DFT results

PBEsol+DMFT gives a (110) film of Ti4IrCu (about 8 Å thick, with Li for the outermost Cu) an electronic heat capacity coefficient γ of 24.396 mJ/(mol K²).
PBEsol+DMFT gives PdZrGe₂ (P4/nmm, no. 129) (with the lattice vectors of ZrAuGe₂) an electronic heat capacity coefficient γ of 5.456 mJ/(mol K²).